| compound | space group | method | highest polar longitudinal frequency [cm-1] |
|---|---|---|---|
| Ba(PF6)F | P-1 | r²SCAN | 915 |
| ordered AgTe₀.₅SeS₀.₅ | Cc | r²SCAN and r²SCAN+rVV10 | 336 |